Calculated properties

[r2SCAN+rVV10] K2MnZr2Te6 [No. 12]: hole mass along the b-axis = 0.39 m0, mh* along a = 0.62 m0, hole effective mass mh* normal to the (001) plane = 10 m0
[r2SCAN+rVV10] HgAl2TeSe3 [No. 1]: m*h (9° off [10−1]) = 0.49 m0, hole effective mass at 2° from the normal to the ac plane = 1.4 m0, m*h (19° off [101]) = 3.6 m0
[r2SCAN] La15GdO24 [C2]: hole effective mass mh* normal to the (001) plane = 6.0 m0, hole mass along the b-axis = 6.5 m0, mh* along a = 8.2 m0
[r2SCAN] NaNb3Cl8 [R-3m]: hole eff. mass (ab plane) = 4.7 m0, hole effective mass along the c axis = 4.5 m0